formula	space group	method	remark	net magnetic moment [μB per formula unit]
TaV₂O₆	No. 136	r2SCAN+rVV10	-	3.00
Cu₃NpCl₈	No. 2	r2SCAN+rVV10	-	2.00
Li5OsO5	C2/m	r2SCAN	-	0.00
Lu₅YCu₄	No. 83	r2SCAN	-	0.00
CeHfTaO6	P312	HSE06	the magnetic order is undecided	1.00
Tm3ScTe6	Fdd2	r2SCAN	4f moments left out	0.00
BaIrSiO₆	No. 149	HSE03	another spin order may be lower	3.00
CdGa₄Sb₄Te	No. 160	HSE06+D3	-	0.00
Rh₃Pt₄	No. 71	r2SCAN	-	3.1
Cs₃Au₃SbAs	No. 160	r2SCAN	-	0.00
BaNi₃FeO₈	No. 12	r2SCAN+U	-	0.00
MnCoFe4Pt2Pd2Ni2	Pm	PBEsol	another spin order may be lower	18.40
In2TeO6	P42/mnm	r2SCAN	-	0.00
VNi2Si2	I4/mmm	N12	another spin order may be lower	0.70
HfSb	No. 198	r2SCAN	-	0.00
Zn2SnSiAs4	I-4	r2SCAN	-	0.00
BaV3O8	P-1	r2SCAN+U	-	1.00
Rh2Ni3	Immm	BEEF-vdW	doubtful	3.07
IrCo₄	No. 139	LDA	another spin order may be lower	5.38
NiIr7	Fm-3m	r2SCAN+rVV10	-	2.57
MoAs₁₄O₂₄	No. 1	HSE06	-	0.00
Ga₂GeSe₂Br₂	No. 166	r2SCAN+rVV10	-	0.00
La₁₈Co₂₈In₃	No. 139	r2SCAN	-	34.77
Fe15Ir	Pm-3m	r2SCAN	-	40.90